Task: estimate the r²SCAN result for MgAg6Zn6 (Immm).
Answer: L* (CIELAB colour) 91, CIE a* 0.00, CIELAB b* 2 and colour coordinate C* (CIELAB) 2

Task: estimate the r²SCAN result for hexagonal ScMgPd (P-62m, hexagonal).
Answer: L* (CIELAB colour) 81, CIE a* 2, CIELAB b* 11 and colour coordinate C* (CIELAB) 11

Task: estimate the r²SCAN result for cubic Pd3Ge (Pm-3m, cubic).
Answer: L* (CIELAB colour) 86, CIE a* -1, CIELAB b* 2 and colour coordinate C* (CIELAB) 2

Q: What does r²SCAN give for Sc2PdZn (P4/mmm)?
A: The L* (CIELAB colour) is 71, the CIE a* is 9, the CIELAB b* is 8 and the colour coordinate C* (CIELAB) is 12.